cubic PtAg3 (space group Pm-3m); SevenNet-0 (machine-learned potential); volume of the conventional unit cell: 69.16 Å³; number of atoms in the cell: 4
orthorhombic Co4GaGe3 (space group Pmc2_1); PBE; cell volume (Z = 2): 212.8 Å³
orthorhombic GeSi2O6 (space group C222); PET-OMat-S (machine-learned potential); unit cell volume (18 atoms): 268.0 Å³; volume per atom: 14.89 Å³
rhombohedral GdAuF6 (space group R-3); HSE06; volume of the unit cell (hexagonal axes): 457.9 Å³; number of atoms in the cell: 24; volume per atom: 19.08 Å³
Al3BN4 (space group P-43m); PBE+D4; cell volume (Z = 1): 73.58 Å³
VTi2Si3C6 (space group P3m1); PBEsol; volume of the conventional unit cell: 136.1 Å³; number of formula units Z: 1; volume per atom: 11.34 Å³
SiS2 (space group Pna21); HSE06; volume of the conventional unit cell: 269.3 Å³; number of atoms in the cell: 12; volume per atom: 22.44 Å³
CuHgO2 (space group P3m1); LDA; conventional cell volume (4 atoms): 52.70 Å³
trigonal TiTa2Nb3N6 (space group P3m1); PET-OMat-S (machine-learned potential); unit-cell volume (Z = 1): 130.3 Å³
cubic AuBC4N4 (space group P-43m); MS2; unit cell volume (Z = 1): 183.1 Å³
orthorhombic Bi2SeO6 (space group Ccce); PBEsol; conventional cell volume: 496.7 Å³; number of atoms in the cell: 36; volume per atom: 13.80 Å³
Cu2O (space group Cmcm); PBEsol; cell volume V: 153.4 Å³; number of atoms in the cell: 12; volume per atom: 12.78 Å³
rhombohedral PdPt3GeSi3 (space group R3m); r2SCAN-L; unit cell volume (hexagonal axes, 24 atoms): 370.4 Å³; volume per atom: 15.44 Å³
monoclinic Sr2AuSbO6 (space group C2/m); PBEsol; conventional cell volume (20 atoms): 284.1 Å³
CrB2 (space group R-3m); MACE-MPA-0 (machine-learned potential); cell volume V (hexagonal axes): 141.1 Å³; number of atoms in the cell: 18
Ni8Zr5Ti3 (space group I4/mmm); SevenNet-l3i5 (machine-learned potential); unit cell volume: 499.8 Å³; number of formula units Z: 2; volume per atom: 15.62 Å³
monoclinic LaYRh2 (space group Pm); N12; cell volume V (Z = 1): 87.28 Å³
rhombohedral GaAlO3 (space group R-3); SevenNet-0+D3(BJ) (machine-learned potential); cell volume (hexagonal axes): 277.5 Å³; number of atoms in the cell: 30
delafossite silver aluminium oxide (space group R-3m); PBE; volume of the unit cell (hexagonal axes, 12 atoms): 137.2 Å³; volume per atom: 11.44 Å³
monoclinic VSeCl (space group C2/m); r2SCAN+D3(BJ) (remark: doubtful: it relaxed to a cell whose proportions differ from the given one's by over 8%); unit cell volume: 258.1 Å³; number of formula units Z: 4
In4GaAsP4 (space group Imm2); PET-OMat-S (machine-learned potential); unit cell volume: 517.2 Å³; number of atoms in the cell: 20
trigonal V2Ru (space group P-3m1); SevenNet-l3i5 (machine-learned potential); volume of the unit cell: 40.45 Å³; number of formula units Z: 1; volume per atom: 13.48 Å³
tetragonal SrCu2O2 (space group I4_1/amd); optB88-vdW; volume of the conventional unit cell: 296.8 Å³; number of formula units Z: 4
orthorhombic aluminium antimonate (space group Cmmm); r2SCAN; unit-cell volume: 122.4 Å³; number of formula units Z: 2; volume per atom: 10.20 Å³